* vanadium oxide V2O5 (#9): DFT-r2SCAN shear modulus 24.9 GPa, Young's modulus 59.7 GPa, Poisson ratio 0.20, density 3.21 g/cm³, hydrostatic bulk modulus 19.5 GPa, universal anisotropy index 4.9; vs lab value: V2O5 (Pmmn): density = 3.35 g/cm³ (298 K), bulk modulus = 50 GPa
* zinc iron vanadium oxide ZnFe2V3O11 (#2): r2SCAN+U shear modulus 38.7 GPa, Young's modulus 103 GPa, Poisson ratio 0.33, density 4.03 g/cm³, hydrostatic bulk modulus 93.0 GPa, universal anisotropy index 0.96
* SrTeO4 (#60): DFT-r2SCAN shear modulus 27.0 GPa, Young's modulus 73.2 GPa, Poisson ratio 0.35, density 5.01 g/cm³, hydrostatic bulk modulus 81.7 GPa, universal anisotropy index 4.6
* Al (Fm-3m): DFT-r2SCAN shear modulus 43 GPa, Young's modulus 113 GPa; vs lab value: shear modulus = 27 GPa (fcc), Young's modulus = 68.9 GPa (fcc, 298 K)
* orthorhombic antiperovskite Ba3SiO: r2SCAN+rVV10 shear modulus 23.1 GPa, Young's modulus 58.8 GPa, Poisson ratio 0.27, density 4.99 g/cm³, hydrostatic bulk modulus 42.6 GPa, universal anisotropy index 0.05
* W2As3TeSe3 (#149): r2SCAN+rVV10 shear modulus 17 GPa, Young's modulus 44 GPa
* intermetallic LaCu2In3 (#191): DFT-r2SCAN shear modulus 40.7 GPa, Young's modulus 104 GPa, Poisson ratio 0.28, density 7.89 g/cm³, hydrostatic bulk modulus 77.6 GPa, universal anisotropy index 0.10
* intermetallic TaNbOs8 (#5): DFT-r2SCAN shear modulus 186 GPa, Young's modulus 476 GPa